Crystal	Symmetry	Method	Remark	Piezoelectric constant e11 [C/m²]	Piezoelectric constant e14 [C/m²]
S	P3_221	r²SCAN+rVV10 and r²SCAN	signs depend on the cell's orientation	-0.01	0.01